Simulation summary

## Cu2InAlSe4 in I-42m
r2SCAN + spin-orbit coupling results
remark: The undoped crystal's own electrons and holes change the coefficient by 10 μV/K or more up to 10¹⁹ per cm³ at 600 K and up to 10¹⁹ at 900 K, and the second set's often at heavier doping and lower temperature too. Those values, of which some even have their sign reversed, hang on the gap, and on giving electrons and holes the same relaxation time. r2SCAN usually makes a gap too narrow. HSE06 gives these bands a gap of 1.14 eV
intrinsic electron or hole concentration at 300 K: 1.9e+15 cm^-3
intrinsic electron or hole concentration at 600 K: 3.6e+17 cm^-3
intrinsic electron or hole concentration at 900 K: 3e+18 cm^-3

## tetragonal RaCu$_2$S$_2$ in #139
r2SCAN shifted to the HSE06 gap results
calculated absorption threshold measured from the band-gap energy: 0.01 eV
lowest photon energy with direct absorption coefficient α$_{dir}$ ≥ 10 μm⁻¹: 2.80 eV
α$_{direct}$ at λ = 589 nm: 3.5 per μm
theoretical maximum power conversion efficiency of a 0.5 μm thick solar cell from direct absorption: 28.7 %

## tetragonal Zr$_2$NiPdAg$_2$In$_2$ in #115
DFT-r2SCAN results
reflectivity (450 nm): 44 %
reflectivity (550 nm): 42 %
reflectivity (633 nm): 43 %
reflectivity (650 nm): 44 %

## NiPdTe6 in R-3
r2SCAN+rVV10 results
elastic stiffness C15: 2.2 GPa

## monoclinic Cu$_2$SiS$_3$, +3.6% uniaxial deformation along [001]
DFT-PBEsol results
remark: without LO-TO splitting
highest phonon wavenumber at q = 0 (without LO–TO splitting): 536 cm⁻¹

## orthorhombic TlPb$_2$NpO$_8$ in #65
DFT-r2SCAN results
net magnetic moment μ: 0.10 Bohr magnetons per atom

## cubic K$_2$AgSb$_3$O$_9$ in #201, silver-site holmium
r2SCAN with HSE06 band edges results
remark: further charges may be stable; 4f levels left out
(+2/+1) CTL above the VBM: 2.71 eV
(+2/+1) CTL below the CBM: 0.21 eV
(+1/0) CTL above the VBM: 2.86 eV
donor ionization energy (+1/0): 0.05 eV

## TlSe-type In$_{0.5}$Ga$_{0.5}$Se, holes
r2SCAN + spin-orbit coupling results
remark: The undoped crystal's own electrons and holes change the coefficient by 10 μV/K or more up to 10²⁰ per cm³ at 300 K, up to 10²⁰ at 600 K and up to 10²⁰ at 900 K, and the second set's often at heavier doping and lower temperature too. Those values hang on the overlap, and on giving electrons and holes the same relaxation time. r2SCAN can close a real gap. HSE06 gives these bands a gap of 0.10 eV
largest ratio of power factor to scattering time at 600 K with a thermopower of at least 100 μV/K in magnitude: 12 ×10¹⁰ W/(m K² s)
largest ratio of power factor to scattering time at 900 K with a thermopower of at least 100 μV/K in magnitude: 19 ×10¹⁰ W/(m K² s)